Simulation summary

RhNi4Al5 (space group P4/mmm); DFT (PBEsol); lowest optical phonon at the zone centre (negative if imaginary): 90.93 cm⁻¹; resistivity from phonons at 300 K (in the basal plane): 7.996 μΩ cm; resistivity from phonons at 300 K (along c): 8.976 μΩ cm; electron-phonon coupling constant λ: 0.259; electrons' mean free path at 300 K: 15.86 nm
AlGeSb (space group P-3m1); PET-OMAD-S (machine-learned potential); lowest optical phonon at the zone centre (negative if imaginary): 41.49 cm⁻¹
SrRuNiSi2 (space group I-4m2); DFT (PBEsol); lowest optical phonon at the zone centre (negative if imaginary): 150.0 cm⁻¹; resistivity from phonons at 300 K (in the basal plane): 22.17 μΩ cm; resistivity from phonons at 300 K (along c): 16.39 μΩ cm; electron-phonon coupling constant λ: 0.274; electrons' mean free path at 300 K: 9.596 nm
In6NP2As3 (space group P3m1), +1% biaxial strain parallel to (0001); PET-OMAD-S (machine-learned potential); lowest optical phonon at the zone centre (negative if imaginary): 27.84 cm⁻¹
BiTeI (space group C2/m); r²SCAN+D3(BJ); lowest optical phonon at the zone centre (negative if imaginary): 34.53 cm⁻¹
Se2Br (space group C2/m); r²SCAN+D3(BJ); lowest optical phonon at the zone centre (negative if imaginary): -59.48 cm⁻¹
Cs2MgPbTe4 (space group I-42m); HSE06 hybrid DFT; lowest optical phonon at the zone centre (negative if imaginary): 38.49 cm⁻¹
In2Ga4As3Sb3 (space group P3m1); r2SCAN meta-GGA; lowest optical phonon at the zone centre (negative if imaginary): 28.94 cm⁻¹; mean lattice thermal conductivity at 300 K: 15.36 W/(m K); lattice thermal conductivity across the c axis at 300 K: 17.31 W/(m K); mean lattice thermal conductivity at 300 K with a single isotope of each element: 15.52 W/(m K)